- Bi3Se4(0001) surface (space group #166): RPBE adsorption energy of H by RPBE 0.38 eV
- CuZn2InSe4(1 0 2) surface (space group #121): RPBE adsorption energy of H by RPBE 0.59 eV